Computed values

According to hybrid DFT (HSE06), Sc4P3Se (space group Pm-3m) has a wavenumber of the lowest-lying optical phonon at the Brillouin zone centre (negative if imaginary) of 121.9 cm^-1. At the EAM (force field) level, Fe₃PdNi₁₂ (space group #123) shows a wavenumber of the lowest-lying optical phonon at the Brillouin zone centre (negative if imaginary) of 79.49 cm^-1. According to PET-OMat-S (machine-learned potential), Ca5Mg (space group P4/mmm) has a wavenumber of the lowest-lying optical phonon at the Brillouin zone centre (negative if imaginary) of 65.74 cm^-1. According to PET-OMat-S (machine-learned potential), LaTi₂Ga₄ (space group #139) has a wavenumber of the lowest-lying optical phonon at the Brillouin zone centre (negative if imaginary) of 100.7 cm^-1. According to DFT (r2SCAN), Ba2IrCu (space group R3m) (+1.5% biaxial strain in the (0001) plane, other dimensions held) has a wavenumber of the lowest-lying optical phonon at the Brillouin zone centre (negative if imaginary) of 54.65 cm^-1. According to PET-MAD-S 1.6 (machine-learned potential), MgIrZn2 (space group I4/mmm) has a wavenumber of the lowest-lying optical phonon at the Brillouin zone centre (negative if imaginary) of 124.7 cm^-1. According to DFT (PBEsol), Hg₆SSe₂Te₃ (space group #156) (remark: metallic, and in good metals electrons carry most of the heat; the lattice part leaves out scattering by electrons, so may be too high) has a wavenumber of the lowest-lying optical phonon at the Brillouin zone centre (negative if imaginary) of 13.93 cm^-1, an average lattice thermal conductivity at 300 K of 0.464 W/(m K), a 300 K lattice thermal conductivity (LTC) transverse to the c axis of 0.464 W/(m K) and a direction-averaged lattice contribution to the thermal conductivity at 300 K with every element isotopically pure of 0.465 W/(m K). At the DFT (r2SCAN) level, Ni₅AuSn₆ (space group #148) (-2.25% biaxial strain in the (0001) plane) shows a wavenumber of the lowest-lying optical phonon at the Brillouin zone centre (negative if imaginary) of 66.33 cm^-1. According to DFT (PBEsol), SrRhNiGa2 (space group I-4m2) has a wavenumber of the lowest-lying optical phonon at the Brillouin zone centre (negative if imaginary) of 107.5 cm^-1, a phonon-induced electrical resistivity parallel to the basal plane at 300 K of 25.56 micro-ohm cm, a c-axis ρ_e-ph at 300 K of 12.29 micro-ohm cm, a total EPC strength λ of 0.378 and a conduction-electron mean free path at 300 K of 10.05 nm. According to PET-OMat-S (machine-learned potential), MgBi₂O₆ (space group #136) (+0.5% biaxial strain in the (001) plane) has a wavenumber of the lowest-lying optical phonon at the Brillouin zone centre (negative if imaginary) of -47.45 cm^-1. According to rVV10, CdI2-type tin diselenide (+0.75% uniaxial strain along [1-100]) has a wavenumber of the lowest-lying optical phonon at the Brillouin zone centre (negative if imaginary) of 118.1 cm^-1. According to rVV10, Y₄O₄I₃Br (space group #8) has a wavenumber of the lowest-lying optical phonon at the Brillouin zone centre (negative if imaginary) of 16.12 cm^-1. According to GAM, delta-AuSn (-1% uniaxial strain along [0001]) has a wavenumber of the lowest-lying optical phonon at the Brillouin zone centre (negative if imaginary) of 48.89 cm^-1. At the DFT (r2SCAN) level, PbSi₅C₄Ge₂ (space group #156) shows a wavenumber of the lowest-lying optical phonon at the Brillouin zone centre (negative if imaginary) of 47.20 cm^-1. According to DFT (r2SCAN), In₂Al₂P₃As (space group #160) (+2% uniaxial strain along [0001]) has a wavenumber of the lowest-lying optical phonon at the Brillouin zone centre (negative if imaginary) of 45.15 cm^-1. According to PET-OMat-S (machine-learned potential), Ru₃Al₂Co₇ (space group #156) has a wavenumber of the lowest-lying optical phonon at the Brillouin zone centre (negative if imaginary) of 41.14 cm^-1.